Task: estimate the Boltzmann equation in PBEsol result for Sr4Ag2HgCd3V6O24 (C2/c, #15) (temperature: 300).
Answer: PBEsol-BTE average phonon linewidth normalized by frequency at 300 K 14.73 %

Task: estimate the r²SCAN result for TiCrMn (Imma).
Answer: unscreened Drude plasma energy 3.72 eV, minimum unscreened plasma energy over polarizations 3.40 eV, lowest plasmon frequency 10.65 eV, solar-weighted absorptance of an optically thick sample 38 %, luminous transmittance of a 10 nm thick film 13 % and width of the hyperbolic frequency range 0.00 eV

Task: estimate the r2SCAN+rVV10 shifted to the HSE06 gap result for Tl5AtCl4 (C2/m, #12).
Answer: nb(589 nm) 2.41, n(589 nm) at 4° from the a axis 2.41 and RI at 589 nm (close to the ab-plane normal) 2.42

Task: estimate the r2SCAN+rVV10 result for Ca2AcSnN (P4/mmm, #123).
Answer: mean Bader atomic volume of calcium 15.0 Å³, mean Bader atomic volume of actinium 26.8 Å³, mean Bader atomic volume of tin 52.4 Å³ and mean Bader atomic volume of nitrogen 19.1 Å³

Task: estimate the r²SCAN result for Sc6Ga5Al (Immm).
Answer: CIELAB lightness L* 81, CIELAB a* 1, CIELAB yellow-blue coordinate b* 2 and chroma C* 2

Q: What does r²SCAN give for Ti3Cu4Si2 (P-62m, #189)?
A: The bulk modulus is 161 GPa.

Q: What does PBEsol give for AgCuSn2 (P4/mmm, #123)?
A: The C44 is -2.24 GPa.

Q: What does r²SCAN give for Ni2Nb9S6 (P-62m, #189)?
A: The modulus of elasticity in shear is 57.9 GPa, the E-modulus is 151 GPa, the negative ratio of transverse to axial strain is 0.30, the density is 6.17 g cm⁻³, the bulk modulus is 126 GPa and the universal anisotropic index is 0.18.

Task: estimate the PBE0 result for the Ga_Hf–Y_Zr pair in HfZrO4 (Pc, #7) (ordered alloy structure).
Answer: (0/−2) level relative to the valence band maximum 1.76 eV

Q: What does GW (G₀W₀@r2SCAN) give for Ga7AlAs8 (F-43m, #216)?
A: The quasiparticle weight at the valence band maximum is 0.78, the quasiparticle residue at the bottom of the conduction band is 0.79 and the calculated band gap including spin-orbit coupling is 1.45 eV.

Q: What does r²SCAN give for K4ScPu3O8 (R-3m, #166)?
A: The formation energy per atom is -2.77 eV atom⁻¹.

Task: estimate the HSE06 result for Cu4CoS4 (I-42m, #121).
Answer: calculated bandgap energy 0.13 eV

Q: What does r2SCAN+rVV10 give for ZnBe3Se4 (P-4m2, #115)?
A: The calculated bandgap energy is 2.97 eV.

Q: What does r2SCAN with HSE06 band edges give for H_i in BaAs2O6 (C2/c, #15)?
A: The photoluminescence linewidth at 300 K for recombination of a valence-band hole with the defect in charge state -1 is 0.73 eV.

Q: What does r²SCAN give for β-B2O3 (Cmc21)?
A: The highest polar LO phonon frequency is 1537 cm-1.

Task: estimate the r²SCAN result for CsBe2ScF8 (R-3, #148).
Answer: zz component of the Cs electric-field-gradient tensor in its principal axis system 10.7 ×10²¹ V/m², EFG asymmetry parameter η at the Cs site 0.00, magnitude of e²qQ/h at the Cs site 0.887 MHz, highest-frequency Cs NQR line 0.190 MHz, zz component of the Be electric-field-gradient tensor in its principal axis system -0.40 ×10²¹ V/m² and EFG asymmetry parameter η at the Be site 0.00

Q: What does r2SCAN+rVV10 give for hexagonal Al5C3N(0001) with a hexagonal Ru2B3(10-12) overlayer (remark: this method failed a lab check: work of separation)?
A: The work of separation (WoS) is 2.12 J m⁻².

Task: estimate the r²SCAN result for Ba4Nb3O10 (I4/mmm, #139).
Answer: intrinsic resistivity at 300 K 20.0 μΩ·cm

Q: What does PBEsol give for Ge6SiC (R3m, #160) (+1% strain along the [0001] axis, no transverse cell relaxation) (remark: without LO-TO splitting)?
A: The highest optical phonon frequency at Γ is 715 cm-1.

Task: estimate the r²SCAN result for Sr3La2Te10 (I4/mmm).
Answer: transparency bandwidth above the lowest plasmon energy 0.00 eV, hyperbolic bandwidth 1.36 eV, C* 30, L* 69, color coordinate a* 21 and b* component in CIE L*a*b* color space 21

Q: What does r²SCAN give for BaIrGa3 (Imma, #74)?
A: The CIELAB lightness L* is 76, the CIELAB a* is 1, the CIELAB yellow-blue coordinate b* is -3 and the chroma C* is 3.

Q: What does r2SCAN with HSE06 band edges give for Y_Ta in weberite-type Y3TaO7 (C2221, #20) (under the most favorable growth conditions for the defect)?
A: The defect formation enthalpy with the Fermi energy at midgap is -0.20 eV.

Task: estimate the r²SCAN result for Cu4ZrSe4 (I-42m).
Answer: Kurtz–Perry effective second-harmonic generation coefficient dKP 55.1 pm/V, d_max for E(2ω) ∥ E(ω) 75.2 pm/V and Miller δ 0.124 pm/V

Task: estimate the r²SCAN result for the (0001) surface of Ba2InAlO5 (P63/mmc) (ending in BaO over Al, from the bulk band edges).
Answer: surface ionization potential 4.73 eV

Q: What does r2SCAN+U give for NaBiCu2O4 (P4/nmm)?
A: The zz component of the Na electric-field-gradient tensor in its principal axis system is -0.67 ×10²¹ V/m², the EFG asymmetry parameter η at the Na site is 0.00, the magnitude of e²qQ/h at the Na site is 1.68 MHz, the highest-frequency Na NQR line is 0.839 MHz, the zz component of the Bi electric-field-gradient tensor in its principal axis system is -47.4 ×10²¹ V/m² and the EFG asymmetry parameter η at the Bi site is 0.00.

Task: estimate the r2SCAN with HSE06 band edges result for H_i in Pb2O3 (P21/c, #14) (equilibrated with the crystal's decomposition phases) (remark: further charges may be stable).
Answer: defect formation enthalpy with the Fermi energy at midgap 0.45 eV

Q: What does r²SCAN give for hexagonal YGaO3 (P63cm) (at 300 K)?
A: The κL,a is 9.5 W m-1 K-1, the LTC along the b-axis is 9.5 W m-1 K-1 and the lattice thermal conductivity κl in the c direction is 15 W m-1 K-1.

Q: What does r²SCAN give for substitutional Bi on the Si site at the CoSi2(001)/Si(001) interface with half an atomic plane of Co (areal density 0.84 × 10¹⁴ cm⁻²) (remark: the contact is strongly strained; the reference site may not be converged; an idealized interface; this method failed its lab check)?
A: The energy of segregation from the silicon interior to the interface is -0.96 eV and the dopant energy at the interface relative to that in bulk CoSi2 is -2.37 eV.

Q: What does r²SCAN give for spinel Ni2GeO4?
A: The orientationally averaged coefficient of linear thermal expansion αL at 300 K from fully quasiharmonic r²SCAN calculations is 6.1 ppm/K and the fraction of the positive contribution to thermal expansion canceled by modes with negative Grüneisen parameters at 300 K (r2SCAN) is 0.00 %.

Task: estimate the r2SCAN+rVV10 with HSE06 band edges result for P42/mnm GeO2(101) on C2/c BiVO4(11-1).
Answer: valence band offset ΔEv (positive if lower in BiVO4) -0.933 eV and conduction band offset ΔEc (positive if lower in BiVO4) -0.322 eV

Q: What does TASK give for SrMg2P2 (I4/mmm, #139)?
A: The hole conductivity effective mass (directional harmonic mean) is 0.509 mₑ.

Task: estimate the r2SCAN+rVV10 shifted to the HSE06 gap result for BaSr8As6 (R-3, #148).
Answer: ordinary index no at 589 nm (E ⊥ c) 3.77 and real part of the refractive index for E ∥ c at 589 nm 3.30